Computed values

r2SCAN predicts that the (001) Ba2SrO3 surface (Immm) (top layer half a layer of SrO, then O) has an outer atoms move out from slab middle (Sr) of -0.28 Å and an outer atoms move out from slab middle (O) of -0.32 Å.
r2SCAN predicts that NiRh3Zn4 (P4/mmm) has a mean Bader charge (Ni) of -0.16 e, a mean Bader charge (Rh) of -0.49 e and a mean Bader charge (Zn) of 0.41 e.